Computed values

We ran r2SCAN meta-GGA on the (100) surface plane of Zr4NbGa3 in No. 140 (outermost layer Zr, subsurface Ga) and found that its tensile surface stress averaged over directions is 1.8 N/m.
We ran r2SCAN meta-GGA on CaCuSn2 in No. 11 and found that its interband ε2 (3 eV) is 17 and its interband ε2 (5 eV) is 6.2.
We ran r2SCAN meta-GGA on Sc3Cu2Ga2 in Immm and found that its states at the Fermi level is 0.56 per eV per atom.
When Ba2RhAuN in No. 123 is calculated with r²SCAN+rVV10, the permittivity at 633 nm (ε1) is 0.48 and the permittivity at 633 nm (ε2) is 9.7.